DFT results

- cubic cadmium selenide (110)/orthorhombic magnesium tetraboride (101): r2SCAN+rVV10 with HSE06 band edges valence band lineup (CdSe measured from MgB4) -1.96 eV, conduction band lineup (CdSe measured from MgB4) -1.24 eV
- cubic cadmium oxide (100)/trigonal silica(01-11): r2SCAN+rVV10 with HSE06 band edges valence band lineup (CdO measured from SiO2) 1.92 eV, conduction band lineup (CdO measured from SiO2) -5.07 eV
- cubic indium phosphide (110)/cubic copper(I) iodide (110): r2SCAN+rVV10 with dielectric-dependent hybrid r2SCAN band edges (remark: not checked against measurements) valence band lineup (InP measured from CuI) -0.09 eV, conduction band lineup (InP measured from CuI) -1.49 eV
- tetragonal zirconia(101)/tetragonal Th2N2Te(101): r2SCAN+rVV10 with HSE06 band edges valence band lineup (ZrO2 measured from Th2N2Te) -3.68 eV, conduction band lineup (ZrO2 measured from Th2N2Te) -0.0312 eV
- Fm-3m NaF(100) on P42/mmc PtS(101): r2SCAN+rVV10 with HSE06 band edges valence band lineup (NaF measured from PtS) -4.52 eV, conduction band lineup (NaF measured from PtS) 2.75 eV
- orthorhombic potassium sulfate (010)/cubic barium zirconate (110): r2SCAN+rVV10 with HSE06 band edges valence band lineup (K2SO4 measured from BaZrO3) -1.22 eV, conduction band lineup (K2SO4 measured from BaZrO3) 1.68 eV
- tetragonal silver aluminum sulfide (110)/cubic zinc sulfide (110): r2SCAN+rVV10 with HSE06 band edges (remark: this method missed its lab check) valence band lineup (AgAlS2 measured from ZnS) 0.25 eV, conduction band lineup (AgAlS2 measured from ZnS) 0.04 eV
- cubic strontium oxide (100)/orthorhombic zirconia(100): r2SCAN+rVV10 with HSE06 band edges valence band lineup (SrO measured from ZrO2) 0.854 eV, conduction band lineup (SrO measured from ZrO2) 0.128 eV
- cubic boron arsenide (110)/orthorhombic gadolinium scandate (001): r2SCAN+rVV10 with HSE06 band edges (remark: 4f levels left out) valence band lineup (BAs measured from GdScO3) 4.58 eV, conduction band lineup (BAs measured from GdScO3) 0.0502 eV
- P63/mmc Na3As(0001) on P63/mmc MoSe2(0001): r2SCAN+rVV10 with HSE06 band edges valence band lineup (Na3As measured from MoSe2) 0.899 eV, conduction band lineup (Na3As measured from MoSe2) 0.214 eV
- trigonal MgAl2C2(0001)/rhombohedral barium orthovanadate (0001): r2SCAN+rVV10 with HSE06 band edges valence band lineup (MgAl2C2 measured from Ba3V2O8) 4.70 eV, conduction band lineup (MgAl2C2 measured from Ba3V2O8) 1.89 eV
- R-3c Al2O3(0001) on P4/nmm LaOF(101): r2SCAN+rVV10 with HSE06 band edges valence band lineup (Al2O3 measured from LaOF) -0.0462 eV, conduction band lineup (Al2O3 measured from LaOF) 1.76 eV